According to DFT-r2SCAN, Cu3Mo4Sc2C3 (C2/c, no. 15) has a ρλ along the worst axis of 37.8 ×10⁻¹⁶ Ω m². At the DFT-r2SCAN level, ordered LaSn0.5Si0.5 (Amm2, no. 38) shows a ρλ along the worst axis of 31.7 ×10⁻¹⁶ Ω m² and a transport spin polarization of -1 %. At the DFT-r2SCAN level, rhombohedral B13C2 shows a ρλ along the worst axis of 23.6 ×10⁻¹⁶ Ω m². According to DFT-r2SCAN, Ga2VTi3 (P-3m1, no. 164) has a ρλ along the worst axis of 25.7 ×10⁻¹⁶ Ω m² and a transport spin polarization of -40 %.